Calculations on Bi2 Ca1 Ni1 (space group P4/nmm) with r2SCAN+rVV10 yield a Fermi-level DOS including spin-orbit effects of 0.62 per eV per atom.

With r²SCAN, we obtain for LaPdIrO6 (space group P-31c) (remark: without LO-TO splitting) a highest optical phonon frequency at Γ of 693 cm⁻¹.

With r2SCAN+rVV10+SOC, we obtain for ordered Mg$_{0.25}$Hg$_{0.5}$Zn$_{0.25}$S (space group I$\bar{4}$2m) a formation energy of -0.8 eV/atom.

Calculations on Mg1 Pt4 Sb3 Sr2 (space group P$\bar{4}$m2) with r²SCAN yield a V$_{zz}$ at the Sr nucleus of 0.93 ×10²¹ V/m², a Sr-site field-gradient asymmetry parameter of 0.22, a Sr quadrupolar coupling constant C$_Q$ (absolute value) of 6.84 MHz, a highest zero-field quadrupole resonance frequency of the Sr nuclei of 1.14 MHz, a V$_{zz}$ at the Mg nucleus of 0.84 ×10²¹ V/m² and a Mg-site field-gradient asymmetry parameter of 0.00.

With r²SCAN, we obtain for Cu1 Hf2 Mn1 (space group P4/mmm) a formation energy of -0.1 eV/atom.

Calculations on Ce1 Fe1 N1 Si1 (space group P4/nmm) with r²SCAN yield an unscreened Drude plasma energy of 2.23 eV, a lowest of the three principal unscreened plasma energies of 1.63 eV, a first (lowest) plasmon energy of 15.16 eV, a solar absorptance of an opaque sample of 56 %, a T$_{lum}$ (film thickness 10 nm) of 34 % and a bandwidth of hyperbolic dispersion of 0.00 eV.

With r²SCAN, we obtain for Li1 O4 Pd2 (space group Imma) a Néel temperature of 47 K, a mean-field ordering temperature of 62 K, a Weiss temperature θ$_W$ of -37 K, a width of the magnon spectrum of 40 meV, a maximum spin-wave velocity of 17 km s⁻¹ and a lowest spin-wave speed c$_{min}$ of 11 km s⁻¹.

With r²SCAN, we obtain for B2 Rh5 Si1 Y2 (space group P4/mbm) a Drude plasma frequency of 3.23 eV, an RMS Fermi velocity of 5.49 ×10⁵ m/s, a figure of merit ρ$_{0λ}$ of 26.7 ×10⁻¹⁶ Ω m², a plasma frequency along the direction where it is lowest of 1.38 eV, a largest intraband plasma frequency of 5.24 eV and a ρλ along the most favorable axis of 10.4 ×10⁻¹⁶ Ω m².